Ba2Ca6Ir (Fm-3m) / r²SCAN / ε′(633 nm) -3.3 / ε″(633 nm) 8.6